Within r2SCAN with HSE06 band edges, Ga vacancy in Mg2GaPN4 [Pmn21] (in the growth that favours it most) is found to have a defect formation energy E^f for a mid-gap Fermi level of 5.41 eV.
A vacancy on the oxygen sublattice in magnesium scandium gallium oxide (MgScGaO₄) [Imma] (8h position, fractional coordinates 0, 0.01, 0.25, optimal growth conditions for forming this defect) was studied in r2SCAN with HSE06 band edges (remark: further charges may be stable), where its defect formation energy E^f for a mid-gap Fermi level equals 0.95 eV.
Chlorine on the sulfur site in scandium sulfide (Sc₂S₃) [Fddd] (Wyckoff 16e, fractional coordinates (0.37, 0.12, 0.12), defect formation energy minimized over allowed chemical potentials) was studied in r2SCAN with HSE06 band edges (remark: further charges may be stable), where its defect formation energy E^f for a mid-gap Fermi level equals -0.49 eV.
Within r2SCAN with HSE06 band edges, S on O's site in Ca2(Se2O5)(SeO3) [P-1] (site 2i at 0.25 0.07 0.96, in the growth that favours it most) (remark: further charges may be stable) is found to have a defect formation energy E^f for a mid-gap Fermi level of 4.26 eV.
Within r2SCAN+rVV10 with HSE06 band edges, F on O's site in Ba(OH)I [Pnma] (in the growth that favours it most) is found to have a defect formation energy E^f for a mid-gap Fermi level of 2.49 eV.
A vacancy on the selenium sublattice in Cu₂CdSnSe₂S₂ [Fmm2] (under the most favorable growth conditions for the defect) was studied in r2SCAN with HSE06 band edges (remark: further charges may be stable), where its defect formation energy E^f for a mid-gap Fermi level equals 0.90 eV.
Within r2SCAN with HSE06 band edges, fluorine on the oxygen site in copper tungsten oxide (Cu₂WO₄) [P1̄] (2i, frac. coords. 0.49 0.45 0.66, growth conditions minimizing the defect's E_form) is found to have a defect formation energy E^f for a mid-gap Fermi level of 1.19 eV.
Silicon on the aluminum site in copper aluminum bromide (CuAlBr₄) [P4̄2c] (chemical potential limit: equilibrium with host decomposition phases) was studied in r2SCAN+rVV10 with HSE06 band edges, where its defect formation energy E^f for a mid-gap Fermi level equals 2.04 eV.
Fluorine on the sulfur site in gallium tin sulfide (Ga₄SnS₇) [Pc] (2a position (0.36, 0.42, 0.69), optimal growth conditions for forming this defect) was studied in r2SCAN with HSE06 band edges (remark: further charges may be stable), where its defect formation energy E^f for a mid-gap Fermi level equals 0.83 eV.
Interstitial Bi in Y3Au3Bi4 [I-43d] (in the growth that favours it most) was studied in r2SCAN+rVV10 with HSE06 band edges (remark: further charges may be stable), where its defect formation energy E^f for a mid-gap Fermi level equals 2.61 eV.
N on Te's site in Cu2CdGeTeS3 [Cm] (in the growth that favours it most) was studied in r2SCAN with HSE06 band edges, where its defect formation energy E^f for a mid-gap Fermi level equals 2.66 eV.
Within r2SCAN with HSE06 band edges, tantalum on the aluminum site in Al₇BN₈ [Cm] (4b site (0.34, 0.24, 0.17), under growth conditions most favorable to the defect) is found to have a defect formation energy E^f for a mid-gap Fermi level of 1.44 eV.